DFT results

crystal, space group, method, result
Y3ZnAl3Ge2, P-62m, r²SCAN, EFG tensor eigenvalue V_zz for Al 0.70 ×10²¹ V/m²; η_Q(Al) 0.32; magnitude of the Al quadrupole coupling constant 2.47 MHz; max. NQR freq. (Al) 0.726 MHz; EFG tensor eigenvalue V_zz for Ge -8.91 ×10²¹ V/m²; η_Q(Ge) 0.00
Ba12MgAu6, "Im-3, #204", r²SCAN, EFG tensor eigenvalue V_zz for Ba -3.42 ×10²¹ V/m²; η_Q(Ba) 0.72; magnitude of the Ba quadrupole coupling constant 19.5 MHz; max. NQR freq. (Ba) 10.6 MHz
V2W7, "P-3m1, #164", r²SCAN, EFG tensor eigenvalue V_zz for V 0.14 ×10²¹ V/m²; η_Q(V) 0.00; magnitude of the V quadrupole coupling constant 0.174 MHz; max. NQR freq. (V) 0.037 MHz
BaAgAuZn2, "Imm2, #44", r²SCAN, EFG tensor eigenvalue V_zz for Ba -2.48 ×10²¹ V/m²; η_Q(Ba) 0.74; magnitude of the Ba quadrupole coupling constant 14.1 MHz; max. NQR freq. (Ba) 7.69 MHz; EFG tensor eigenvalue V_zz for Ag 4.35 ×10²¹ V/m²; η_Q(Ag) 0.89
Chevrel-phase ThMo6S8, -, r²SCAN, EFG tensor eigenvalue V_zz for Th -29.6 ×10²¹ V/m²; η_Q(Th) 0.00; magnitude of the Th quadrupole coupling constant 2226 MHz; max. NQR freq. (Th) 668 MHz; EFG tensor eigenvalue V_zz for Mo 3.14 ×10²¹ V/m²; η_Q(Mo) 0.98
HfPd2Pt, "Cmcm, #63", r²SCAN, EFG tensor eigenvalue V_zz for Hf -8.11 ×10²¹ V/m²; magnitude of the Hf quadrupole coupling constant 660 MHz; max. NQR freq. (Hf) 141 MHz; EFG tensor eigenvalue V_zz for Pd 7.54 ×10²¹ V/m²; η_Q(Pd) 0.26
YNi4Au, F-43m, r²SCAN, EFG tensor eigenvalue V_zz for Y 0.00 ×10²¹ V/m²; EFG tensor eigenvalue V_zz for Ni 0.31 ×10²¹ V/m²; η_Q(Ni) 0.00; magnitude of the Ni quadrupole coupling constant 1.22 MHz; max. NQR freq. (Ni) 0.611 MHz; EFG tensor eigenvalue V_zz for Au 0.00 ×10²¹ V/m²
LiBaPuTe3, "Cmcm, #63", r2SCAN+rVV10, EFG tensor eigenvalue V_zz for Li -0.033 ×10²¹ V/m²; η_Q(Li) 0.05; magnitude of the Li quadrupole coupling constant 0.032 MHz; max. NQR freq. (Li) 0.016 MHz; EFG tensor eigenvalue V_zz for Ba -3.17 ×10²¹ V/m²; η_Q(Ba) 0.29
LaMn2O5, "Pbam, #55", r2SCAN+U, EFG tensor eigenvalue V_zz for La 12.9 ×10²¹ V/m²; η_Q(La) 0.53; magnitude of the La quadrupole coupling constant 64.1 MHz; max. NQR freq. (La) 13.3 MHz
CsAu3S2, "P-3m1, #164", r2SCAN+rVV10, EFG tensor eigenvalue V_zz for Cs 4.54 ×10²¹ V/m²; η_Q(Cs) 0.00; magnitude of the Cs quadrupole coupling constant 0.376 MHz; max. NQR freq. (Cs) 0.081 MHz; EFG tensor eigenvalue V_zz for S -0.088 ×10²¹ V/m²; η_Q(S) 0.00
RaSr2Y6O12, "P-6, #174", r²SCAN, EFG tensor eigenvalue V_zz for Ra 61.1 ×10²¹ V/m²; η_Q(Ra) 0.00
MgTi14O25, "C2/c, #15", r2SCAN+U, EFG tensor eigenvalue V_zz for Mg -0.33 ×10²¹ V/m²; η_Q(Mg) 0.21; magnitude of the Mg quadrupole coupling constant 1.61 MHz; max. NQR freq. (Mg) 0.478 MHz